According to r²SCAN, Ni3Ho2Si5 (Ibam, #72) has a unit-cell volume of 587.6 Å³ and a number of atoms in the cell of 40.
According to HSEsol, Ge11Si3Se20S8 (P222, #16) has a unit-cell volume of 1663 Å³ and a number of atoms in the cell of 42.
According to r2SCAN+rVV10, K4Bi2Si2O13C2 (R-3m, #166) has a unit-cell volume (hexagonal axes, 69 atoms) of 1061 Å³.
At the BLYP level, hcp cadmium shows a unit-cell volume of 54.52 Å³ and a number of atoms in the cell of 2.
According to r²SCAN, La4O7Se3 (P-1, #2) has a unit-cell volume of 518.0 Å³ and a number of atoms in the cell of 28.
According to SevenNet-l3i5 (machine-learned potential), RbKCs2S6 (Cm, #8) has a unit-cell volume of 671.2 Å³ and a number of formula units Z of 2.
According to r2SCAN+rVV10, C11H9Br3Cu2N2O2 (P-1, #2) has a unit-cell volume of 701.8 Å³ and a number of atoms in the cell of 58.
At the SevenNet-l3i5+D3(BJ) (machine-learned potential) level, B4CO4 (I-4, #82) shows a unit-cell volume (18 atoms) of 118.3 Å³.
At the GGA-PBEsol level, Hg7S3Te4 (R3m) shows a unit-cell volume (hexagonal axes) of 1284 Å³ and a number of formula units Z of 3.
At the r²SCAN level, Cd3HgSe2Te2 (P3m1) shows a unit-cell volume (8 atoms) of 256.8 Å³.
At the r²SCAN level, RaPdSi (P213) shows a unit-cell volume of 315.5 Å³, a number of formula units Z of 4 and a volume per atom of 26.29 Å³.
According to EAM (force field), CsCl-type MgPd (Pm-3m, #221) has a unit-cell volume (2 atoms) of 35.90 Å³.
At the GGA-PBE level, manganese orthosilicate olivine shows a unit-cell volume (Z = 4) of 330.1 Å³ and a volume per atom of 11.79 Å³.
According to PET-MAD-S 1.6 (machine-learned potential), Nb4TiC4 (I4/m, #87) has a unit-cell volume of 220.9 Å³, a number of formula units Z of 2 and a volume per atom of 12.27 Å³.
At the GGA-PBEsol level, Al3Cu (P4/mmm, #123) shows a unit-cell volume of 58.50 Å³, a number of atoms in the cell of 4 and a volume per atom of 14.62 Å³.
According to PBE0, ThOSe (P4/nmm) has a unit-cell volume of 113.9 Å³ and a number of atoms in the cell of 6.